Computed values

formula  space group  case  functional  remark  result
CaInIr  Pnma  -  MACE-MPA-0 (machine-learned potential)  -  bulk modulus B 78 GPa
CrF6Ti  P-1  -  r2SCAN+U  without LO-TO splitting  highest-frequency Γ mode without LO–TO splitting 605 cm⁻¹
Sc3CuAl3Si2  P-62m  -  r²SCAN  -  heat of formation -0.66 eV atom⁻¹
AgFrNpSe3  Cmcm  -  r2SCAN+rVV10 shifted to the HSE06 gap  -  refractive index n_a at 589 nm 3.02; b-axis refractive index at 589 nm 2.52; index of refraction for c-polarized light (589 nm) 3.78
Sr7Ca  Fm-3m  -  r²SCAN  -  R(450 nm) 57 %; R(550 nm) 74 %; R(633 nm) 73 %; R(650 nm) 72 %
CdHg3S4  Pmn21  -  r2SCAN+rVV10  -  energy separation between the two highest valence bands 0.00 eV
sulvanite-type Cu3NbS4  -  evaluated at temperature T = 300 K  r²SCAN  -  cutoff frequency for 50% of the phonon heat transport 41 cm⁻¹; cutoff frequency for 90% of the phonon heat transport 78 cm⁻¹
Fe2Pd3Ni3  Pmmm  -  MACE-MPA-0 (machine-learned potential)  -  bulk modulus B 178 GPa
Ca2GeO4  Pnma  -  GW (G0W0 from r2SCAN)  -  calculated minimum direct band gap 6.64 eV; Z(VBM) 0.78; quasiparticle residue at the bottom of the conduction band 0.85; calculated E_g^SOC 6.49 eV; calculated spin-orbit-corrected direct band-gap energy 6.64 eV
BaPdZn3  Cmcm  -  r²SCAN  -  ε″ (interband, 0.5 eV) 65; ε″ (interband, 0.75 eV) 54; ε″ (interband, 1 eV) 38; ε″ (interband, 1.25 eV) 30; ε″ (interband, 1.5 eV) 25; ε″ (interband, 2 eV) 17
CuAu(101) on HfO2(101) (tetragonal zirconia structure)  -  -  r2SCAN+rVV10  -  interface spacing 1.99 angstrom
wurtzite ZnTe  P63mc  holes  r2SCAN with spin–orbit coupling  -  thermoelectric power (TEP) at 300 K with doping of 1e+18 per cubic centimetre 399 uV/K; thermoelectric power (TEP) at 300 K with doping of 1e+19 per cubic centimetre 221 uV/K; thermoelectric power (TEP) at 300 K with doping of 1e+20 per cubic centimetre 103 uV/K; thermoelectric power (TEP) at 300 K with doping of 1e+21 per cubic centimetre 26 uV/K
Rb2SiS3  C2/m  -  r2SCAN and r2SCAN+rVV10  -  electronic part of the relative permittivity (ε_el) 3.30; ionic dielectric constant ε_ion 3.16; optical refractive index 1.82; Δn 0.125; below-bandgap Fresnel reflectance 0.084; α_el 18.0 Å³ per formula unit
Ba2SrUO6  P21/c  -  r2SCAN+rVV10  -  calculated band-gap energy 2.51 eV
AgSe2Tm  P212121  native silver interstitial, in the growth limit that most favours this defect  r2SCAN with HSE06 band edges  -  E_form at the VBM (q = +1) -0.21 eV; E_form at the VBM (q = 0) 1.80 eV; E_form at the VBM (q = -1) 4.01 eV
MgMnO8W2  P2  spin spiral, turn angle 120°  r²SCAN  -  net spin moment 0.00 Bohr magnetons per atom
InGaZnO glass (atomic ratio In:Ga:Zn:O = 14.3:14.3:14.3:57.1)  -  Ga-site Tl  HSE06  this method missed its lab check; a learned potential made the glass  standard deviation of the site distribution of vertical levels for the +1 to 0 transition, referenced to the valence band top 0.14 eV; standard deviation of the site distribution of vertical levels for the -1 to 0 transition, referenced to the valence band top 0.28 eV; standard deviation of the site distribution of vertical levels for the -2 to -1 transition, referenced to the valence band top 0.30 eV
KLiHgTe2  I-4m2  -  TASK  -  hole effective mass (harmonic mean over directions) 0.303 mₑ
CdH4O4P2  C2/c  -  r2SCAN+rVV10 shifted to the HSE06 gap  -  n(589 nm) at 27° from c 1.64; 589 nm refractive index along an indicatrix axis inclined at 40° to a 1.68; b-axis refractive index at 589 nm 1.69
6R-S2Ta  -  (0001) face, top layer S, then Ta, S and S and, on the other side, top layer S, then Ta, S, S, Ta and S  r2SCAN+rVV10  -  mean surface energy γ 0.21 J/m2; cleavage energy 26.3 meV/Å²; mean direction-averaged surface stress (tensile positive) -0.1 N/m
YSc2Ru  Cmcm  -  r²SCAN  -  Y 4d electron count per atom (filled states) 2.1; barycentre of the filled part of the Y 4d band referenced to the Fermi energy -1.62 eV; Sc 3d electron count per atom (filled states) 1.7; barycentre of the filled part of the Sc 3d band referenced to the Fermi energy -1.62 eV; Ru 4d electron count per atom (filled states) 7.6; barycentre of the filled part of the Ru 4d band referenced to the Fermi energy -2.24 eV
double perovskite BiCl6Cs2Na  -  hole carriers  r2SCAN with spin–orbit coupling  -  thermoelectric power (TEP) at 600 K with doping of 1e+18 per cubic centimetre 763 uV/K; thermoelectric power (TEP) at 600 K with doping of 1e+19 per cubic centimetre 564 uV/K; thermoelectric power (TEP) at 600 K with doping of 1e+20 per cubic centimetre 365 uV/K; thermoelectric power (TEP) at 600 K with doping of 1e+21 per cubic centimetre 159 uV/K
AuCu3Sc4  Pmmm  -  r²SCAN  -  σ_abs/V for a small spherical nanoparticle in water at λ = 400–700 nm 27 μm²/μm³; σ_abs/V for a small spherical nanoparticle in water at λ = 700–1350 nm 8.8 μm²/μm³
C-type Lu2O7Si2  -  -  r²SCAN  -  Lu 5d electron count per atom (filled states) 1.1; barycentre of the filled part of the Lu 5d band referenced to the valence band edge E_v -2.89 eV; Lu 4f electron count per atom (filled states) 14; barycentre of the filled part of the Lu 4f band referenced to the valence band edge E_v -1.47 eV; Si 3p electron count per atom (filled states) 0.9; barycentre of the filled part of the Si 3p band referenced to the valence band edge E_v -4.12 eV
C3N3RuSr3  P63/m  (11-20) face, top layer N, then Sr (out of SrC), N, C (out of SrC), Sr and C  r²SCAN  -  surface relaxation Δz of the outer N atoms (relative to the slab center, outward positive) -0.05 angstrom
VFe3Si2  P-3m1  -  r²SCAN  -  calculated band-gap energy 0.00 eV
CeLi2SSe2  Cmmm  -  r²SCAN  -  E_above_hull 53 meV per atom; crystal binding energy relative to isolated atoms 4.19 eV atom⁻¹; mass per unit volume 3.98 g/cm3
scheelite-type O4VY  -  platinum dopant on a vanadium site, substitution level 1/4  GGA-PBEsol  -  total spin magnetic moment of the cell 1 μB; max. atomic spin moment m_s 0.363 μB
PrRh2B2C  I4/mmm  -  r²SCAN  -  unscreened free-electron (Drude) plasma energy 4.65 eV; minimum unscreened plasma energy over polarizations 4.30 eV; lowest plasmon excitation energy 14.16 eV; total solar absorptance of an opaque surface 46 %; visible light transmission (VLT) through a 10 nm film 25 %; hyperbolic window width 0.00 eV
Sr2Bi2O2Se3  C2/m  -  r²SCAN  -  heat of formation -1.69 eV atom⁻¹
F2Xe  I4/mmm  at a pressure of 4 GPa  HSE06+D3  -  minimum optical phonon frequency ω_min at the Γ point (imaginary modes negative) 160.9 cm⁻¹
BaCaF7Mo  P21/c  -  r2SCAN+U shifted to the HSE06 gap  -  refractive index extrapolated to infinite wavelength 1.58; electronic part of the relative permittivity (ε_el) 2.49; refractive index at a wavelength of 589 nm 1.59; double refraction at long wavelengths 0.016; birefringence (λ = 589 nm) 0.017; reciprocal dispersive power 65